Calculated properties

HSE06 predicts that the V$_\text{Ca}$ defect in AsBaCaMgP (Cmc2$_{1}$) (remark: further charges may be stable) has a transition level above valence band (-1/-2) of 0.09 eV and a transition level below conduction band (-1/-2) of 1.22 eV. r2SCAN with HSE06 band edges gives the V$_\text{O}$ defect in orthorhombic yttrium tungstate (8d site (0.24, 0.18, 0.48)) a transition level above valence band (+2/0) of 3.59 eV, a transition level below conduction band (+2/0) of 2.57 eV, a transition level above valence band (0/-1) of 5.88 eV and a transition level below conduction band (0/-1) of 0.28 eV.